| Formula | Space group | Case | Theory | Remark | Result |
|---|---|---|---|---|---|
| BAs(110) with a cubic CdSe(110) overlayer | - | - | r2SCAN+rVV10 | - | work of interfacial separation 0.793 J/m2; minimum atom–atom distance between film and substrate 2.08 Å; dipole potential step across the interface -0.546 eV |
| HgAgO$_2$ | P2$_1$/c | - | r2SCAN+rVV10 | - | magnetic moment per atom 0.00 Bohr magnetons per atom |
| NdTa3O9 | P21/m | - | DFT (r2SCAN) | 4f levels left out | bandgap pressure coefficient α$_P$ 33.8 meV/GPa; computed bandgap volume deformation potential α$_V$ -4.93 eV; K 146 GPa |
| Ga$_2$AlPAs$_2$ | I-4m2 | - | SG4 | doubtful: it includes the strain energy of another functional's geometry | enthalpy of formation -0.32 eV per atom |
| Cu$_5$Ta(110) surface | P4/mmm | thickness t = 7.7 Å | DFT-PBEsol | - | density of states N(E) averaged over approximately E$_F$ ± 0.2 eV 0.608 states/eV per atom |
| CsH$_2$PO$_3$ | P2$_1$/c | - | DFT (r2SCAN) | - | rms vibrational amplitude of cesium along a single axis at T = 0 K 0.051 Å; rms vibrational amplitude of hydrogen along a single axis at T = 0 K 0.138 Å; rms vibrational amplitude of phosphorus along a single axis at T = 0 K 0.058 Å; rms vibrational amplitude of oxygen along a single axis at T = 0 K 0.081 Å |
| AgH$_2$As$_3$O$_9$ | P-1 | - | DFT (r2SCAN) | - | single-crystal elastic constant C44 9.8 GPa; single-crystal elastic constant C55 27.7 GPa; single-crystal elastic constant C66 26.2 GPa; single-crystal elastic constant C14 -1.3 GPa; single-crystal elastic constant C15 -12.3 GPa; single-crystal elastic constant C16 11.5 GPa |
| Mo$_8$Nb | I4/mmm | - | hybrid DFT (HSE06) | - | density of states N(E) averaged over approximately E$_F$ ± 0.2 eV 0.405 states/eV per atom |